* Zn$_3$Mo$_2$O$_9$ (space group P2$_1$/m), Zn-site vacancy (VZn), site multiplicity 2, Wyckoff letter e, coordinates 0.1 0.25 0.76: DFT-HSE06 (2+/+) thermodynamic transition level above the valence band edge 0.16 eV, (2+/+) thermodynamic transition level below the conduction band edge 4.34 eV, (-/2-) thermodynamic transition level above the valence band edge 1.42 eV, (-/2-) thermodynamic transition level below the conduction band edge 3.07 eV